DFT results

compound  space group  theory  result
Sn₂PbSi₅  Cmm2  DFT (PBEsol)  volume of the unit cell 405.8 Å³; number of formula units Z 2; volume per atom 25.36 Å³
ZnSiBi2  I-42d  DFT (r2SCAN)  cell volume V 489.4 Å³; number of atoms in the cell 16
Li₂MoO₃(TeO₃)  R3  DFT (r2SCAN)  unit cell volume (hexagonal axes) 354.0 Å³; number of formula units Z 3
SrHfGeO₅  C2/c  DFT (r2SCAN)  unit cell volume 447.4 Å³; number of formula units Z 4
Mg₂LaAu₄Zn  R3̄m  PET-OMAD-S (machine-learned potential)  cell volume (hexagonal axes) 472.0 Å³; number of atoms in the cell 24
TiMoAs2  Pmc21  DFT (PBEsol)  volume of the unit cell 129.7 Å³; number of formula units Z 2
Pd7Ge2Si2  P3m1  PET-MAD-S 1.6 (machine-learned potential)  conventional cell volume (Z = 1) 174.5 Å³
K₂PdAgF₆  Fm3̄m  vdW-DF-cx  unit cell volume 637.0 Å³; number of atoms in the cell 40
Mg₃Zr₄Al  P4/mmm  rSCAN  unit-cell volume (Z = 1) 168.4 Å³
HfHg₇As₁₆  P1  r²SCAN+rVV10  unit cell volume 579.4 Å³; number of formula units Z 1
Co₃AlNi₂  P3m1  HISS  unit-cell volume (Z = 1) 74.01 Å³
orthorhombic platinum monogermanide  -  mBEEF  unit-cell volume 126.8 Å³; number of formula units Z 4; volume per atom 15.84 Å³
In₃BP₃Sb  Amm2  hybrid DFT (HSE06)  conventional cell volume (16 atoms) 377.7 Å³
Au2In  Cmcm  vdW-DF3-opt1  cell volume (Z = 4) 235.0 Å³
CSi₄  Imm2  DFT (r2SCAN)  unit cell volume 311.6 Å³; number of formula units Z 4
UAu₂Si  Cmcm  DFT (r2SCAN)  unit-cell volume (16 atoms) 328.6 Å³; volume per atom 20.54 Å³
Cd₄HgS₅  R3m  Stillinger-Weber (force field)  unit cell volume (hexagonal axes) 746.8 Å³; number of formula units Z 3
SbN9  R-3  PET-OMat-S+D3(BJ) (machine-learned potential)  volume of the conventional unit cell (hexagonal axes, Z = 6) 887.2 Å³
BaGe (barium monogermanide)  Cmcm  PET-OMat-S (machine-learned potential)  volume of the conventional unit cell (8 atoms) 273.0 Å³
CoTiAl₂  R3m  DFT (PBEsol)  unit cell volume (hexagonal axes, Z = 3) 173.9 Å³; volume per atom 14.49 Å³
Sc2Au4Cd3  P-3m1  DFT (r2SCAN)  volume of the conventional unit cell 172.7 Å³; number of atoms in the cell 9
cubic BaSnO3  Pm-3m  optB88-vdW  unit-cell volume 73.65 Å³; number of formula units Z 1
HfMoSi  Ima2  DFT (PBEsol)  unit cell volume (12 atoms) 192.2 Å³; volume per atom 16.02 Å³
BeZnSn2Sb3P  P1  PET-OMat-S (machine-learned potential)  conventional cell volume (Z = 1) 225.0 Å³
Ge₂BiGaTe₅  Cm  SG4  cell volume (Z = 2) 508.0 Å³
TiPdAu2  Pmmn  DFT (r2SCAN)  cell volume V 129.3 Å³; number of atoms in the cell 8
BaSrHf₂O₆  P4/mmm  DFT (r2SCAN)  volume of the unit cell (10 atoms) 142.7 Å³
CoAg₇  Fmmm  BEEF-vdW  cell volume (Z = 4) 570.7 Å³; volume per atom 17.83 Å³
Zn₄Ga₆Al₅In  C2/m  DFT (r2SCAN)  conventional cell volume 536.1 Å³; number of formula units Z 2; volume per atom 16.75 Å³
HfRhGe  P6̄2m  MACE-MPA-0 (machine-learned potential)  volume of the conventional unit cell (9 atoms) 149.7 Å³
Ag₃Sn₂Te₅  R3̄m  r²SCAN+rVV10  conventional cell volume (hexagonal axes, 30 atoms) 798.9 Å³
Mn₁₀FeNiCo₈  I4/mmm  PET-OMat-S (machine-learned potential)  unit cell volume 466.4 Å³; number of atoms in the cell 40; volume per atom 11.66 Å³